Calculated properties

## GaAlN2 [P3m1, #156]
HSEsol results
calculated min. direct gap: 4.073 eV

## Al2NP [P3m1, #156]
hybrid DFT (HSE06) results
calculated min. direct gap: 0.171 eV

## wurtzite AlN [P63mc], +2% biaxial strain in the (0001) plane, other dimensions held
LAK results
calculated min. direct gap: 4.887 eV
measured: unstrained AlN (wurtzite, P63mc): band gap = 6.2 eV (298 K)

## BeZn2S2Se [P3m1, #156], under biaxial strain of +1.5% in the (0001) plane
HSE06@PBE results
calculated min. direct gap: 3.121 eV

## Ga2AlP3 [P3m1, #156]
PBE0@PBE results
calculated min. direct gap: 3.502 eV

## cubic Na2WO4
DFT-PBEsol results
calculated min. direct gap: 4.800 eV

## In2SeS [P6_3mc, #186]
DFT (LDA) results
calculated min. direct gap: 0.325 eV

## rock-salt BaSe [Fm-3m]
HSE06@PBE results
calculated min. direct gap: 2.957 eV
measured: smallest direct gap = 3.66 eV (NaCl structure, 2 K, at X)